Simulation summary

- CuMn3Cr2(PO4)6 (P1): r²SCAN+U 3p orbital population per P atom (occupied states) 1.0, P 3p-band center vs. VBM (occupied states) -6.11 eV, 2p orbital population per O atom (occupied states) 5.0, O 2p-band center vs. VBM (occupied states) -3.97 eV
- Hf<sub>2</sub>GaSi (P2<sub>1</sub>/m): r2SCAN 5d orbital population per Hf atom (occupied states) 3.2, normalized first moment of the occupied Hf 5d projected density of states about E<sub>F</sub> -2.25 eV, 4s orbital population per Ga atom (occupied states) 1.0, normalized first moment of the occupied Ga 4s projected density of states about E<sub>F</sub> -7.28 eV, 4p orbital population per Ga atom (occupied states) 2.4, normalized first moment of the occupied Ga 4p projected density of states about E<sub>F</sub> -3.31 eV